{"formula": "Ba2B4Se13", "sg": "P21/c, no. 14", "case": "Se-site P (PSe), 4e site at (0.04, 0.15, 0.84), most favorable growth conditions for the defect", "xc": "r²SCAN with HSE06 band edges", "remark": "further charges may be stable", "formation energy ΔE_f with the Fermi level at the center of the bandgap [eV]": 1.45}
{"formula": "trirutile zinc tantalate", "xc": "DFT (r2SCAN)", "mean onsite force constant of the zinc atoms [N/m]": 115, "mean onsite force constant of the tantalum atoms [N/m]": 450, "mean onsite force constant of the oxygen atoms [N/m]": 226}
{"formula": "CsAg2Br2Cl", "sg": "Cmcm, no. 63", "xc": "hybrid DFT (HSE06)", "theoretical minimum direct band gap [eV]": 3.52, "theoretical band gap in the presence of spin-orbit coupling [eV]": 3.44}
{"formula": "Ti2PdN", "sg": "R3m, no. 160", "xc": "RPA@r²SCAN", "formation enthalpy [eV/atom]": -1.13}